Computed values

r²SCAN+rVV10 gives Cu1 S2 Ti1 [R3m] a unit-cell volume (hexagonal axes) of 194.0 Å³ and a number of atoms in the cell of 12.

r²SCANh gives α-BiNbO4 a unit cell volume (Z = 4) of 333.4 Å³.

DFT (PBEsol) predicts that hexagonal GeO2 has a volume of the conventional unit cell of 122.6 Å³ and a number of formula units Z of 3.

r²SCAN+SOC predicts that Ti1 W1 [Fd-3m] has a unit cell volume (Z = 8) of 256.7 Å³.

hybrid DFT (HSE06) gives BaCoCu2O4 [P4/mmm] (remark: doubtful) a cell volume V (Z = 1) of 119.8 Å³ and a volume per atom of 14.97 Å³.

r²SCAN+rVV10 predicts that MnOF2·2H2O [C2/m] has a volume of the conventional unit cell (Z = 2) of 169.4 Å³.

LC-ωPBE predicts that CaS2 [Immm] has a volume of the conventional unit cell of 140.1 Å³ and a number of atoms in the cell of 6.

DFT (r2SCAN) gives CsPdBr3 [C2/m] a cell volume V (20 atoms) of 750.6 Å³.

SevenNet-0+D3(BJ) (machine-learned potential) predicts that Ca4PSbO [I4mm] has a conventional cell volume of 325.3 Å³, a number of formula units Z of 2 and a volume per atom of 23.24 Å³.

DFT (LDA) predicts that luzonite AlGa3As4 [P-43m] has a unit cell volume of 177.9 Å³ and a number of formula units Z of 1.

PET-MAD-S 1.6 (machine-learned potential) gives Mg1 S4 Te2 Zn5 [Cm] a unit cell volume (Z = 2) of 551.0 Å³.

DFT (PBE) predicts that Al1 Fe1 La2 O6 [P4/mmm] has a unit cell volume (Z = 1) of 113.2 Å³.